amorphous Si61Mg39 oxide
functional: r²SCAN+rVV10
remark: a learned potential made the glass
mass per unit volume: 2.62 g/cc

SrCuScS3 (Cmcm)
functional: r²SCAN
theoretical density: 4.03 g/cc
energy above the convex hull of competing phases: -46 meV atom⁻¹
cohesive energy: 4.95 eV atom⁻¹

K₂Na₃B₃ (P4̄m2)
functional: r²SCAN
theoretical density: 1.14 g/cc
energy above the convex hull of competing phases: 48 meV atom⁻¹
cohesive energy: 2.95 eV atom⁻¹
total DOS at the Fermi energy: 0.34 per eV per atom

Ir₆BeGa₄Al (P4mm)
functional: LDA
theoretical density: 15.73 g/cc
energy above the convex hull of competing phases: 1 meV atom⁻¹
total DOS at the Fermi energy: 0.14 per eV per atom

Zr₂PdAl₂ (P4/mbm)
functional: r²SCAN
theoretical density: 6.171 g/cc
mean nearest-neighbour distance: 2.626 Å
lattice parameter a: 6.492 Å
lattice constant c: 4.378 Å
average Pd-site bond length (4 nearest neighbors): 2.506 Å

SOCl₂ (P2₁/m)
functional: r²SCAN+D3(BJ)
theoretical density: 2.066 g/cc
mean nearest-neighbour distance: 1.768 Å
lattice parameter a: 4.317 Å
length of lattice vector b: 10.20 Å
lattice constant c: 4.354 Å
conventional-cell β: 94.46 °

amorphous Si₂₁.₉P₉.₁K₁.₆O₆₇.₄
functional: r²SCAN+rVV10
remark: a learned potential made the glass
density (d): 2.333 g/cc
E-modulus: 55.334 GPa
average cation coordination number: 4.149
average nearest-neighbor bond length: 1.700 Å
formation energy per atom: -2.732 eV atom⁻¹

Li₂MgCrRe₂B₆P₁₂ (P31m)
functional: HSE06
theoretical density: 4.69 g/cc
energy above the convex hull of competing phases: 92 meV atom⁻¹

ZrVSi (Pnma)
functional: r²SCAN
theoretical density: 5.75 g/cc
energy above the convex hull of competing phases: 34 meV atom⁻¹
cohesive energy: 5.79 eV atom⁻¹
total DOS at the Fermi energy: 0.60 per eV per atom

Cu2GaAlS4 (I-42m)
functional: PBEsol
theoretical density: 4.03 g/cc
energy above the convex hull of competing phases: 11 meV atom⁻¹

Tl₃Ce₂YSe₆ (C2/m)
functional: r²SCAN+rVV10
theoretical density: 6.68 g/cc

amorphous Ge19As11Se70
functional: a learned potential
mass per unit volume: 3.981 g/cc
number density: 31.006 atoms/nm³
average coordination number: 2.494

Hf2Mo2C3 (C2/m)
functional: r²SCAN
theoretical density: 10.91 g/cc
energy above the convex hull of competing phases: 43 meV atom⁻¹
cohesive energy: 7.32 eV atom⁻¹
total DOS at the Fermi energy: 0.39 per eV per atom

MgVCl6 (R-3)
functional: PBEsol
theoretical density: 2.811 g/cc
mean nearest-neighbour distance: 2.322 Å
lattice parameter a: 6.018 Å
lattice constant c: 16.27 Å
average V-site bond length (6 nearest neighbors): 2.296 Å

Ag₂ZnZr₂F₁₄ (C2/m)
functional: r²SCAN
theoretical density: 4.42 g/cc

Nb₈B₃C (C2/m)
functional: r²SCAN
theoretical density: 7.418 g/cc
mean nearest-neighbour distance: 2.212 Å
lattice parameter a: 10.12 Å
length of lattice vector b: 6.326 Å
lattice constant c: 7.472 Å
conventional-cell β: 132.5 °

Mn5Co2Ni5 (C2/m)
functional: PBEsol
remark: doubtful
theoretical density: 8.744 g/cc
mean nearest-neighbour distance: 2.430 Å
lattice parameter a: 10.69 Å
length of lattice vector b: 3.569 Å
lattice constant c: 7.671 Å
conventional-cell β: 117.1 °

VMnRuZn (F4̄3m)
functional: r²SCAN
theoretical density: 8.47 g/cc

amorphous Si₂₄.₂Na₁₀.₂P₃.₄O₆₂.₁
functional: r²SCAN+rVV10
remark: a learned potential made the glass
mass per unit volume: 2.34 g/cc

Ba3NiRuIrO9 (P-3m1)
functional: r²SCAN
theoretical density: 7.44 g/cc
energy above the convex hull of competing phases: 12 meV atom⁻¹
cohesive energy: 5.29 eV atom⁻¹
total DOS at the Fermi energy: 0.33 per eV per atom

In₂GaBi (P4/mmm)
functional: r²SCAN+rVV10
remark: elastically unstable
theoretical density: 8.20 g/cc

Mn5Al2Si3 (P4/nmm)
functional: r²SCAN
theoretical density: 5.10 g/cc
energy above the convex hull of competing phases: 71 meV atom⁻¹
cohesive energy: 4.01 eV atom⁻¹
total DOS at the Fermi energy: 0.38 per eV per atom

amorphous FeWTa (atomic ratio Fe:W:Ta = 79:13:8)
functional: r²SCAN
remark: a learned potential made the glass
density (d): 10.594 g/cc
average coordination number: 12.71
average nearest-neighbor bond length: 2.653 Å
formation energy per atom: 0.209 eV atom⁻¹

Sr₂MnHfO₆ (C2/m)
functional: r²SCAN+U
theoretical density: 6.83 g/cc